HSE06 gives the V_Ge-Sb_Ge complex in rutile GeO2 (P4_2/mnm) (remark: the host may rearrange around Sb_Ge–v_Ge(+3); a lower state of Sb_Ge–v_Ge(+3) may be missing) a metastable E(2+/3+) - E_VBM of 1.32 eV and a metastable E_CBM - E(2+/3+) of 2.42 eV.
r2SCAN predicts that the P_Si-B_Si complex in zircon-type HfSiO4 has a metastable E(1-/0) - E_VBM of 5.96 eV and a metastable E(2-/1-) - E_VBM of 4.28 eV.
HSE06 predicts that the Li_i-Hf_Si complex in quartz (SiO2) (P3_221) (remark: the host may rearrange around Hf_Si–Li_i(-1)) has a metastable E(1-/0) - E_VBM of 5.98 eV and a metastable E_CBM - E(1-/0) of 1.80 eV.
r2SCAN gives the V_In-Zr_In complex in bixbyite In2O3 (remark: the host may rearrange around Zr_In–v_In(+1)) a metastable E(0/1+) - E_VBM of 1.06 eV.
HSE06 predicts that the Ti_Si-P_Si complex in beta-Si3N4 (P6_3/m) has a metastable E(1-/0) - E_VBM of 4.63 eV, a metastable E_CBM - E(1-/0) of 1.15 eV, a metastable E(2-/1-) - E_VBM of 4.15 eV and a metastable E_CBM - E(2-/1-) of 1.63 eV.
r2SCAN gives the F_i-F_i complex in 4H-SiC (P6_3mc) (remark: the host may rearrange around F_i–F_i(+2)) a metastable E(1+/2+) - E_VBM of 0.99 eV.
HSE06 gives S on N's site next to interstitial F in wurtzite GaN (P63mc) a metastable E(0/1+) - E_VBM of 0.01 eV and a metastable E_CBM - E(0/1+) of 3.18 eV.
r2SCAN gives the V_La-N_O complex in hexagonal La2O3 (P-3m1) (remark: the host may rearrange around N_O–v_La(0)) a metastable E(1-/0) - E_VBM of 2.05 eV.
HSE06 predicts that Mg on Hf's site in HfO2 (Pca21) has a metastable E(2-/1-) - E_VBM of 1.10 eV and a metastable E_CBM - E(2-/1-) of 4.98 eV.
HSE06 predicts that O on P's site next to interstitial H in zinc-blende InP (F-43m) (remark: O_P–H_i(0) has rearranged away from the named sites) has a metastable E(0/1+) - E_VBM of 0.75 eV and a metastable E_CBM - E(0/1+) of 0.61 eV.
HSE06 predicts that C on O's site next to Zr on Al's site in α-Al2O3 (R-3c) (remark: C_O–Zr_Al(+7) has rearranged away from the named sites; C_O–Zr_Al(+7) may not be converged; the host may rearrange around C_O–Zr_Al(+7)) has a metastable E(6+/7+) - E_VBM of 1.06 eV and a metastable E_CBM - E(6+/7+) of 7.04 eV.